* Nd5Co21B4 [P6/mmm]: r2SCAN cell volume V (Z = 1) 391.5 Å³